With DFT-PBEsol, we obtain for Hf4Nb4InGa (space group Cmmm) a near-Fermi-level density of states (DOS, window half-width ≈ 0.2 eV) of 0.905 states/eV per atom, a Hill-averaged shear modulus G_H of 49.17 GPa, a polycrystalline Young's modulus (Hill) of 131.6 GPa, a polycrystalline Poisson's ratio ν (Hill average) of 0.338, a longitudinal wave velocity of the polycrystalline aggregate of 4.258 km s⁻¹ and a v_t (polycrystal) of 2.108 km s⁻¹.

With DFT-PBEsol, we obtain for Ni2AuCuIn2 (space group P-6m2) a near-Fermi-level density of states (DOS, window half-width ≈ 0.2 eV) of 0.505 states/eV per atom.

With DFT-r2SCAN, we obtain for orthorhombic magnesium copper oxide (MgCuO2) (space group Cmme, No. 67) (+1.5% [010] uniaxial strain) a near-Fermi-level density of states (DOS, window half-width ≈ 0.2 eV) of 0.256 states/eV per atom, a strain energy E_s of 1.398 meV per atom and a uniaxial stress (tension positive) of 3.069 GPa.

Calculations on Ni5Al (space group Cmmm) with DFT-HSE06 yield a near-Fermi-level density of states (DOS, window half-width ≈ 0.2 eV) of 0.204 states/eV per atom, a near-E_F spin polarization of 15.22 % and a largest atomic spin magnetic moment of 0.815 Bohr magnetons.

With DFT (LDA), we obtain for hexagonal LaAg2Al3 intermetallic (space group P6/mmm, No. 191) (with the lattice vectors of LaPd2Al3) a near-Fermi-level density of states (DOS, window half-width ≈ 0.2 eV) of 0.274 states/eV per atom.

Calculations on tetragonal AuPt2Zn intermetallic (space group P4/mmm, No. 123) with DFT-PBEsol yield a near-Fermi-level density of states (DOS, window half-width ≈ 0.2 eV) of 0.744 states/eV per atom, a mean Fermi velocity ⟨v_F⟩ of 4.269 10⁵ m/s, a Hill-averaged shear modulus G_H of 60.87 GPa, a polycrystalline Young's modulus (Hill) of 166.8 GPa, a C11 of 263.5 GPa and a C12 of 191.5 GPa.

With TM, we obtain for orthorhombic Cd2Hg2S3Te (space group Pmmm, No. 47) a near-Fermi-level density of states (DOS, window half-width ≈ 0.2 eV) of 0.213 states/eV per atom.

Calculations on trigonal BaCaAu2Ag2 intermetallic (space group P-3m1, No. 164) with r²SCAN+D3(BJ) yield a near-Fermi-level density of states (DOS, window half-width ≈ 0.2 eV) of 0.290 states/eV per atom.

Calculations on the (1 1 0) surface of cubic PdAuIn2 intermetallic (space group Fm-3m, No. 225) (d_slab = 4.7 Å) with r²SCAN+rVV10 (remark: doubtful) yield a near-Fermi-level density of states (DOS, window half-width ≈ 0.2 eV) of 0.333 states/eV per atom.

With PBEsol+SOC, we obtain for hexagonal Mn3Ir intermetallic (space group P63/mmc, No. 194) (pressure: 2 GPa) a near-Fermi-level density of states (DOS, window half-width ≈ 0.2 eV) of 1.068 states/eV per atom.

With r²SCAN+SOC, we obtain for cubic Nb6IrAl intermetallic (space group Pm-3, No. 200) (with the lattice vectors of W6IrAl) a near-Fermi-level density of states (DOS, window half-width ≈ 0.2 eV) of 0.780 states/eV per atom.

Calculations on VRu7 (space group P-6m2) with PBEsol+SOC yield a near-Fermi-level density of states (DOS, window half-width ≈ 0.2 eV) of 1.018 states/eV per atom.

With BEEF-vdW, we obtain for a (10-11)-cut slab of aluminum phosphide (AlP3) (~10 Å thick, outermost Al replaced by Ge) a near-Fermi-level density of states (DOS, window half-width ≈ 0.2 eV) of 0.277 states/eV per atom.

Calculations on tetragonal PbSiGe6 (space group I-4, No. 82) (+3% equibiaxial strain in (001)) with TASK yield a near-Fermi-level density of states (DOS, window half-width ≈ 0.2 eV) of 0.005 states/eV per atom.

With MS1, we obtain for rock salt scandium monoselenide (-2% equibiaxial strain in (001)) a near-Fermi-level density of states (DOS, window half-width ≈ 0.2 eV) of 0.562 states/eV per atom, a mean Fermi velocity ⟨v_F⟩ of 7.009 10⁵ m/s, a strain energy E_s of 14.58 meV per atom and an average in-plane normal stress (+ tensile, − compressive) of -5.240 GPa.

With DFT (LDA), we obtain for tetragonal nickel monogermanide (space group P4/nmm, No. 129) a near-Fermi-level density of states (DOS, window half-width ≈ 0.2 eV) of 0.326 states/eV per atom and a mean Fermi velocity ⟨v_F⟩ of 5.907 10⁵ m/s.

With DFT-HSE06, we obtain for rhombohedral calcium palladium aluminum germanide (CaPdAlGe) (space group R3m, No. 160) a near-Fermi-level density of states (DOS, window half-width ≈ 0.2 eV) of 0.433 states/eV per atom and a mean Fermi velocity ⟨v_F⟩ of 6.113 10⁵ m/s.

With DFT-r2SCAN, we obtain for NdAlH6 (space group R-3m) a near-Fermi-level density of states (DOS, window half-width ≈ 0.2 eV) of 0.693 states/eV per atom, a near-E_F spin polarization of 100 % and a largest atomic spin magnetic moment of 2.714 Bohr magnetons.

With r²SCAN+SOC, we obtain for trigonal zirconium titanium niobium nitride (Zr2TiNbN4) (space group P3m1, No. 156) a near-Fermi-level density of states (DOS, window half-width ≈ 0.2 eV) of 0.400 states/eV per atom.

Calculations on MoNi2Al (space group P4/mmm) (+3% shear strain between [110] and [001]) with DFT-HSE06 yield a near-Fermi-level density of states (DOS, window half-width ≈ 0.2 eV) of 0.597 states/eV per atom, a mean Fermi velocity ⟨v_F⟩ of 4.515 10⁵ m/s, a strain energy E_s of 4.990 meV per atom and a tangential stress of 4.423 GPa.

With DFT-HSE06, we obtain for orthorhombic lanthanum gallium carbide (La2Ga3C) (space group Imm2, No. 44) a near-Fermi-level density of states (DOS, window half-width ≈ 0.2 eV) of 0.351 states/eV per atom.

Calculations on rhombohedral indium tin antimonide (In2SnSb) (space group R3m, No. 160) with r²SCAN+SOC yield a near-Fermi-level density of states (DOS, window half-width ≈ 0.2 eV) of 0.443 states/eV per atom and a mean Fermi velocity ⟨v_F⟩ of 7.988 10⁵ m/s.

Calculations on tetragonal BaCuSn intermetallic (space group P4/nmm, No. 129) (with the lattice vectors of CaCuSn) with HISS+SOC (remark: doubtful) yield a near-Fermi-level density of states (DOS, window half-width ≈ 0.2 eV) of 0.459 states/eV per atom.

Calculations on tetragonal NbCo3 intermetallic (space group I4/mmm, No. 139) (pressure: 6 GPa) with DFT (LDA) yield a near-Fermi-level density of states (DOS, window half-width ≈ 0.2 eV) of 1.189 states/eV per atom, a mean Fermi velocity ⟨v_F⟩ of 2.298 10⁵ m/s, a near-E_F spin polarization of -0.50 % and a largest atomic spin magnetic moment of 0.610 Bohr magnetons.

With DFT-r2SCAN, we obtain for the (10-10) surface of hexagonal calcium nickel antimonide (Ca6NiSb2) (space group P-62m, No. 189) (d_slab = 14.2 Å) a near-Fermi-level density of states (DOS, window half-width ≈ 0.2 eV) of 0.514 states/eV per atom.

Calculations on trigonal Nb2TiSiC4 (space group P3m1, No. 156) (applied [1-100]–[0001] shear of +3%) with OFR2 yield a near-Fermi-level density of states (DOS, window half-width ≈ 0.2 eV) of 0.465 states/eV per atom, a strain energy E_s of 1.978 meV per atom and a tangential stress of 1.727 GPa.

With DFT-HSE06, we obtain for orthorhombic nickel ditelluride (space group Cmcm, No. 63) a near-Fermi-level density of states (DOS, window half-width ≈ 0.2 eV) of 0.480 states/eV per atom.

Calculations on cubic potassium tantalum aluminum oxide (K2TaAlO6) (space group Fm-3m, No. 225) (-4.5% [001] uniaxial strain, lateral dimensions fixed) with DFT-HSE06 yield a near-Fermi-level density of states (DOS, window half-width ≈ 0.2 eV) of 0.421 states/eV per atom, a strain energy E_s of 26.47 meV per atom and a uniaxial stress (tension positive) of -17.46 GPa.

Calculations on the (10-11) surface of rhombohedral Co2Cu2Al intermetallic (space group R-3m, No. 166) (d_slab = 4.4 Å) with DFT-r2SCAN yield a near-Fermi-level density of states (DOS, window half-width ≈ 0.2 eV) of 0.530 states/eV per atom, a near-E_F spin polarization of -37.61 % and a largest atomic spin magnetic moment of 1.908 Bohr magnetons.

Calculations on rhombohedral BaGeF (space group R-3m, No. 166) with DFT (LDA) yield a near-Fermi-level density of states (DOS, window half-width ≈ 0.2 eV) of 0.093 states/eV per atom.

With DFT-PBEsol, we obtain for HfTaNb (space group I4mm) a near-Fermi-level density of states (DOS, window half-width ≈ 0.2 eV) of 1.369 states/eV per atom, a mean Fermi velocity ⟨v_F⟩ of 3.637 10⁵ m/s, a Hill-averaged shear modulus G_H of 48.52 GPa, a polycrystalline Young's modulus (Hill) of 131.4 GPa, a C11 of 228.5 GPa and a C12 of 103.9 GPa.

With OFR2, we obtain for CsCl-type RhIn (+0.8% equibiaxial strain in (110)) a near-Fermi-level density of states (DOS, window half-width ≈ 0.2 eV) of 0.604 states/eV per atom, a mean Fermi velocity ⟨v_F⟩ of 4.017 10⁵ m/s, a strain energy E_s of 1.368 meV per atom and an average in-plane normal stress (+ tensile, − compressive) of 1.792 GPa.